Simulation summary

Within r2SCAN, WMo2N3 (space group Cm) is found to have a unit-cell volume (24 atoms) of 260.4 Å³ and a volume per atom of 10.85 Å³.
TiW2Sb (space group P42/mmc) was studied in r2SCAN+D3(BJ), where its unit-cell volume (8 atoms) equals 131.5 Å³.
rhombohedral Y2N (space group R-3m, no. 166) was studied in r2SCAN+rVV10, where its unit-cell volume (hexagonal axes) equals 188.6 Å³ and its number of atoms in the cell equals 9.
IrNiSi4 (space group R-3m) was studied in MACE-MPA-0 (machine-learned potential), where its unit-cell volume (hexagonal axes, 18 atoms) equals 262.0 Å³.
TaTi5WCo5 (space group Imm2) was studied in EAM (force field), where its unit-cell volume equals 356.1 Å³ and its number of formula units Z equals 2.
triclinic LiNa3O2 (space group P-1, no. 2) was studied in r2SCAN, where its unit-cell volume equals 158.3 Å³ and its number of formula units Z equals 2.
trigonal Zr2Se3Te (space group P3m1, no. 156) was studied in BEEF-vdW, where its unit-cell volume equals 174.6 Å³ and its number of atoms in the cell equals 6.
rhombohedral CdZnSSe (space group R3m, no. 160) was studied in PBEsol, where its unit-cell volume (hexagonal axes, 12 atoms) equals 282.9 Å³ and its volume per atom equals 23.57 Å³.
Within PBEsol, trigonal ZnCd2MgTe4 (space group P3m1, no. 156) is found to have a unit-cell volume of 259.3 Å³ and a number of atoms in the cell of 8.
trigonal CdHgSTe (space group P3m1, no. 156) was studied in PBEsol, where its unit-cell volume (4 atoms) equals 117.7 Å³ and its volume per atom equals 29.43 Å³.
CsBi2 (space group Fd-3m) was studied in LDA, where its unit-cell volume (24 atoms) equals 862.6 Å³.
Within PET-OMat-S (machine-learned potential), orthorhombic CoRu2Mo (space group Pmm2, no. 25) is found to have a unit-cell volume (Z = 2) of 107.2 Å³ and a volume per atom of 13.40 Å³.
Within PBE+D3, Bi2O2S (space group I4/mmm) is found to have a unit-cell volume (10 atoms) of 181.8 Å³ and a volume per atom of 18.18 Å³.
orthorhombic Ga4InAlPAs5 (space group Pmm2, no. 25) was studied in HSE06, where its unit-cell volume (Z = 1) equals 280.4 Å³.
orthorhombic AlB3P4 (space group Amm2, no. 38) was studied in rVV10, where its unit-cell volume equals 594.8 Å³ and its number of atoms in the cell equals 32.
tetragonal ZnCd2MgSi4As8 (space group P-4, no. 81) was studied in HSE06, where its unit-cell volume equals 371.8 Å³, its number of formula units Z equals 1 and its volume per atom equals 23.24 Å³.